DFT results

- Ti₅Mn₄In in P4/mmm, no. 123: DFT-r2SCAN volume of the unit cell (10 atoms) 147.1 Å³
- HgZnSSe in R3m, no. 160: rev-vdW-DF2 unit cell volume (hexagonal axes) 296.1 Å³, number of formula units Z 3
- Ba₂SbNbO₆ in P4/mmm, no. 123: MACE-MPA-0 (machine-learned potential) cell volume V 155.4 Å³, number of atoms in the cell 10, volume per atom 15.54 Å³
- Sr₄GeSI₂ in P2/m, no. 10: PET-OMat-S (machine-learned potential) volume of the conventional unit cell 289.5 Å³, number of atoms in the cell 8, volume per atom 36.18 Å³